Within DFT (r2SCAN), BiTiNbO6 (P1, no. 1) is found to have a dE_g/dP of -19.2 meV/GPa, a computed dE_g/d ln V of 2.21 eV and a B of 115 GPa.
Within DFT (r2SCAN), Ca5Si2O8(SO4) (Pnma) is found to have a dE_g/dP of 58.8 meV/GPa, a computed dE_g/d ln V of -4.55 eV, a computed hydrostatic deformation potential of the lowest direct gap (dE/d ln V) of -4.81 eV and a B of 77.4 GPa.
sodium trisilicate (Na2Si3O7) (C2/c, no. 15) was studied in DFT (r2SCAN), where its dE_g/dP equals 73.7 meV/GPa, its computed dE_g/d ln V equals -7.71 eV, its computed hydrostatic deformation potential of the lowest direct gap (dE/d ln V) equals -7.71 eV and its B equals 105 GPa.
Within DFT (r2SCAN), SrEr2O4 (Pnma, no. 62) (remark: 4f levels left out) is found to have a dE_g/dP of -3.9 meV/GPa, a computed dE_g/d ln V of 0.50 eV, a computed hydrostatic deformation potential of the lowest direct gap (dE/d ln V) of 0.50 eV and a B of 128 GPa.